Computed values

At the r2SCAN+rVV10 level, trigonal SrMg2N2(0001) grown on hexagonal In2Se3(10-10) shows a work per unit area to separate the interface into two free surfaces of 0.82 J/m², a shortest interatomic distance across the interface of 2.16 Å and an interfacial dipole of -1.92 eV. At the r2SCAN+rVV10 level, monoclinic B4C(010) grown on tetragonal InGaSb2(100) [zincblende (110)] shows a work per unit area to separate the interface into two free surfaces of 2.47 J/m², a shortest interatomic distance across the interface of 2.03 Å and an interfacial dipole of -0.412 eV. According to r2SCAN+rVV10, cubic SrSe(100) grown on tetragonal Ba2HfS4(001) has a work per unit area to separate the interface into two free surfaces of 0.418 J/m², a shortest interatomic distance across the interface of 3.13 Å and an interfacial dipole of 0.156 eV. According to r2SCAN+rVV10, orthorhombic Sb2S3(100) grown on tetragonal AlInAs2(001) [zincblende (100)] has a work per unit area to separate the interface into two free surfaces of 0.323 J/m², a shortest interatomic distance across the interface of 2.67 Å and an interfacial dipole of -0.448 eV.